Sr2MgSn2 in C2/m
functional: r2SCAN
opaque-surface solar absorptance α_sol: 52 %
VLT (10 nm film): 20 %
width of the hyperbolic region: 0.00 eV
average imaginary part of the interband relative permittivity (800–2500 nm): 11

Ca3Au2Zn2P4 in P-3m1
functional: r2SCAN
opaque-surface solar absorptance α_sol: 65 %
VLT (10 nm film): 34 %
width of the hyperbolic region: 0.00 eV
average imaginary part of the interband relative permittivity (800–2500 nm): 4.7

Ba3Zn2In2Sn4 in P-3m1
functional: r2SCAN
opaque-surface solar absorptance α_sol: 50 %
VLT (10 nm film): 23 %
width of the hyperbolic region: 0.00 eV
average imaginary part of the interband relative permittivity (800–2500 nm): 15

Sr5CaAs4 in Immm
functional: r2SCAN+rVV10
opaque-surface solar absorptance α_sol: 73 %
VLT (10 nm film): 53 %
width of the hyperbolic region: 0.00 eV
average imaginary part of the interband relative permittivity (800–2500 nm): 0.99

SrPtN in P4/mmm
functional: r2SCAN
opaque-surface solar absorptance α_sol: 53 %
width of the hyperbolic region: 2.58 eV
average imaginary part of the interband relative permittivity (800–2500 nm): 3.0

K2Sc2Sb2O in I4/mmm
functional: r2SCAN+rVV10
opaque-surface solar absorptance α_sol: 70 %
VLT (10 nm film): 55 %
width of the hyperbolic region: 0.00 eV
average imaginary part of the interband relative permittivity (800–2500 nm): 4.1